Computed values

At the DFT (r2SCAN) level, β-V4As3 shows a bulk modulus of 107 GPa.
According to r²SCAN+rVV10, Ba2GeS4 in No. 62 has a rms displacement along one axis at 0 K (Ba) of 0.045 Å, a rms displacement along one axis at 0 K (Ge) of 0.041 Å and a rms displacement along one axis at 0 K (S) of 0.061 Å.
According to r²SCAN+U, In2VF4 in Pbam has an electrons per atom (filled shells, In 5s) of 1.6, a band centre from the Fermi level (filled shells, In 5s) of -3.81 eV, an electrons per atom (filled shells, In 5p) of 0.7, a band centre from the Fermi level (filled shells, In 5p) of -4.81 eV, an electrons per atom (filled shells, V 3d) of 3.4 and a band centre from the Fermi level (filled shells, V 3d) of -1.17 eV.
At the HSE06 + SOC level, holes in BaSrMgBi2 in No. 36 shows a highest power factor over relaxation time (300 K) of 2.7 ×10¹⁰ W/(m K² s), a highest power factor over relaxation time (600 K) of 8.9 ×10¹⁰ W/(m K² s) and a highest power factor over relaxation time (900 K) of 16 ×10¹⁰ W/(m K² s).
According to DFT (PBEsol), the (100) face of AgIn5Sb in No. 107 (thickness t = 6.6 Å) (remark: doubtful: the cells may differ in a second way, such as a distortion that only some of them made, so their differences needn't come from the stated change) has a density of states within about 0.2 eV of the Fermi level of 0.337 states/eV per atom.
At the r²SCAN+U level, Sr4MnRe2O12 in R-3m shows a nearest neighbours (Re–O) of 1.82 Å, a nearest neighbours (Mn–O) of 2.09 Å and a nearest neighbours (Sr–O) of 2.66 Å.
At the DFT (r2SCAN) level, Ta3Nb2W in No. 11 shows a plasma frequency of 6.87 eV, a rms Fermi velocity of 5.37 ×10⁵ m/s, a resistivity times mean free path of 5.91 ×10⁻¹⁶ Ω m², a lowest plasma frequency of 5.41 eV, a highest plasma frequency of 7.71 eV and a resistivity times mean free path along best axis of 4.52 ×10⁻¹⁶ Ω m².
According to r²SCAN+U shifted to the HSE06 gap, Li2Fe3SnO8 in No. 9 has a calculated onset above band gap of 0.33 eV, an onset of direct absorption at 10 per μm of 1.57 eV, a direct absorption at 589 nm of 11 per μm and an efficiency of an ideal solar cell 0.5 μm thick by direct absorption of 23.0 %.
According to r²SCAN+rVV10, K4RaCl6 in No. 63 has an energy of formation of -2.44 eV/atom.
According to r²SCAN+rVV10, C28H20N2O4 in No. 2 has an electrons per atom (filled shells, N 2p) of 3.3 and a band centre from the valence band top (filled shells, N 2p) of -3.64 eV.
According to DFT (r2SCAN), LaRhZn in No. 12 has an interband ε2 (3 eV) of 15 and an interband ε2 (5 eV) of 7.7.
According to r²SCAN+rVV10, the c-BN (110)/cubic BaTe (100) interface has a work of separation of 0.389 J/m², a shortest distance across of 2.69 Å and an interface dipole of 0.660 eV.